| compound | space group | functional | result |
|---|---|---|---|
| Ca3YIn12 | P4/mmm | DFT (r2SCAN) | nearest neighbours (Ca–In) 3.28 Å; nearest neighbours (In–In) 3.28 Å; nearest neighbours (Y–In) 3.28 Å |
| CuIr2O6 | P4_2/mnm | r2SCAN+U | nearest neighbours (Ir–O) 1.91 Å; nearest neighbours (Cu–O) 1.95 Å |
| Sr9Sn3O2 | P-3m1 | DFT (r2SCAN) | nearest neighbours (Sr–O) 2.55 Å; nearest neighbours (Sr–Sn) 3.68 Å |
| NbCoSi | Pnma | DFT (r2SCAN) | nearest neighbours (Co–Si) 2.27 Å; nearest neighbours (Nb–Si) 2.62 Å |
| Ag2Ta3TeS6 | Amm2 | DFT (r2SCAN) | nearest neighbours (Ta–S) 2.45 Å; nearest neighbours (Ag–S) 2.58 Å; nearest neighbours (Te–S) 2.63 Å |
| ScIr3B | Pm-3m | DFT (r2SCAN) | nearest neighbours (Ir–B) 2.06 Å; nearest neighbours (Sc–Ir) 2.91 Å |
| La2Mg5 | Ibam | DFT (r2SCAN) | nearest neighbours (Mg–Mg) 3.01 Å; nearest neighbours (La–Mg) 3.27 Å |
| Nb2PdPt3 | Pmm2 | DFT (r2SCAN) | nearest neighbours (Pd–Pt) 2.78 Å; nearest neighbours (Nb–Pt) 2.79 Å |
| V5WRu2 | I4/mmm | DFT (r2SCAN) | nearest neighbours (V–Ru) 2.60 Å; nearest neighbours (V–V) 2.60 Å; nearest neighbours (V–W) 2.60 Å |
| Pt2AgAu4 | P1 | DFT (r2SCAN) | nearest neighbours (Pt–Pt) 2.77 Å; nearest neighbours (Pt–Au) 2.83 Å; nearest neighbours (Ag–Au) 2.85 Å |
| Y3Au4Al2 | C2/m | DFT (r2SCAN) | nearest neighbours (Au–Al) 2.56 Å; nearest neighbours (Y–Au) 2.99 Å |
| Au8Al2Si | Immm | DFT (r2SCAN) | nearest neighbours (Au–Si) 2.49 Å; nearest neighbours (Au–Al) 2.69 Å; nearest neighbours (Au–Au) 2.77 Å |
| Pb2MoO3F4 | Cc | DFT (r2SCAN) | nearest neighbours (Mo–O) 1.71 Å; nearest neighbours (Mo–F) 2.12 Å; nearest neighbours (Pb–F) 2.32 Å |
| EuHg3 | P6_3/mmc | DFT (r2SCAN) | nearest neighbours (Hg–Hg) 3.18 Å; nearest neighbours (Eu–Hg) 3.29 Å |
| ZnMnScS4 | Imma | DFT (r2SCAN) | nearest neighbours (Zn–S) 2.34 Å; nearest neighbours (Mn–S) 2.41 Å; nearest neighbours (Sc–S) 2.55 Å |
| Ni4Cu2Al | P21/m | DFT (r2SCAN) | nearest neighbours (Ni–Ni) 2.42 Å; nearest neighbours (Ni–Cu) 2.44 Å; nearest neighbours (Ni–Al) 2.46 Å; nearest neighbours (Cu–Cu) 2.47 Å |